Calculated properties

Q: What does PBEsol give for Al$_{3}$Ta$_{3}$As$_{8}$ (P$\bar{6}$, #174)?
A: The unit cell volume is 331.3 Å³, the number of formula units Z is 1 and the volume per atom is 23.66 Å³.

Q: What does PET-OMAD-S (machine-learned potential) give for TiVMnFe (P4mm, #99)?
A: The unit cell volume is 47.67 Å³ and the number of formula units Z is 1.

Q: What does SevenNet-l3i5 (machine-learned potential) give for HfVPd2Ni4Ge4 (I4mm)?
A: The unit cell volume is 339.5 Å³ and the number of formula units Z is 2.

Q: What does r2SCAN give for Zn$_{2}$SnAs$_{2}$ (P$\bar{3}$m1, #164)?
A: The unit cell volume (Z = 1) is 106.6 Å³.

Q: What does LDA give for Pb2NCl (R-3m)?
A: The unit cell volume (hexagonal axes, Z = 3) is 250.6 Å³.

Task: estimate the HSE06 result for Sr4ZnCdO6 (C2/m).
Answer: unit cell volume 377.4 Å³ and number of formula units Z 2

Task: estimate the BEEF-vdW result for SrB$_{6}$ (Pm$\bar{3}$m, #221).
Answer: unit cell volume 73.99 Å³ and number of formula units Z 1

Task: estimate the PBE result for La$_{2}$Mn$_{9}$Ru$_{5}$ (I$\bar{4}$2m, #121).
Answer: unit cell volume 518.1 Å³, number of formula units Z 2 and volume per atom 16.19 Å³

Q: What does LDA give for 1T-TiTe$_{2}$?
A: The unit cell volume (3 atoms) is 73.74 Å³ and the volume per atom is 24.58 Å³.

Q: What does r2SCAN give for KMg$_{4}$Al$_{9}$Si$_{9}$O$_{36}$ (P1, #1)?
A: The unit cell volume is 781.2 Å³, the number of atoms in the cell is 59 and the volume per atom is 13.24 Å³.

Q: What does rev-vdW-DF2 give for Li$_{2}$CuAs (P6$_{3}$/mmc, #194)?
A: The unit cell volume (Z = 2) is 119.0 Å³.

Task: estimate the PBEsol result for InGa$_{3}$Al$_{4}$N$_{8}$ (R3m, #160).
Answer: unit cell volume (hexagonal axes) 547.1 Å³ and number of formula units Z 3

Task: estimate the r2SCAN+rVV10 result for SrTh$_{3}$Ni$_{4}$ (Pmmn, #59).
Answer: unit cell volume 361.6 Å³ and number of formula units Z 2

Q: What does r2SCAN+rVV10 give for CsAgSiCl6 (P-1)?
A: The unit cell volume (Z = 2) is 504.7 Å³.

Task: estimate the r2SCAN result for Co$_{6}$Al$_{2}$BC (R$\bar{3}$m, #166).
Answer: unit cell volume (hexagonal axes) 626.0 Å³ and number of atoms in the cell 60

Task: estimate the PBEsol result for Pr2Sn2O5S2 (I4/mmm).
Answer: unit cell volume (Z = 2) 370.0 Å³ and volume per atom 16.82 Å³

Task: estimate the PBE+D3(BJ) result for BiSbSe3 (R3m).
Answer: unit cell volume (hexagonal axes) 407.9 Å³ and number of atoms in the cell 15

Task: estimate the r2SCAN result for NaAgAs$_{2}$S$_{4}$ (P1, #1).
Answer: unit cell volume (8 atoms) 177.0 Å³ and volume per atom 22.12 Å³

Q: What does PBEsol give for MnNi$_{2}$P (P4/mmm, #123) (remark: doubtful: it relaxed to a cell whose proportions differ from the given one's by over 8%)?
A: The unit cell volume (Z = 1) is 42.59 Å³.

Task: estimate the PBEsol result for wurtzite AlP (P63mc).
Answer: unit cell volume 82.10 Å³ and number of formula units Z 2

Q: What does PBEsol give for Mn3FeNi2 (P4/mmm) (remark: doubtful: it relaxed to a cell whose proportions differ from the given one's by over 8%)?
A: The unit cell volume is 68.52 Å³ and the number of formula units Z is 1.

Q: What does r2SCAN give for NaI$_{2}$O$_{4}$F$_{3}$ (C2/m, #12)?
A: The unit cell volume is 300.0 Å³ and the number of atoms in the cell is 20.

Task: estimate the r2SCAN result for RuNi$_{3}$Si$_{2}$ (Pmc2$_{1}$, #26).
Answer: unit cell volume 137.5 Å³ and number of atoms in the cell 12

Q: What does PBEsol give for InBGaAl$_{2}$P$_{5}$ (R3m, #160)?
A: The unit cell volume (hexagonal axes, 30 atoms) is 585.8 Å³ and the volume per atom is 19.53 Å³.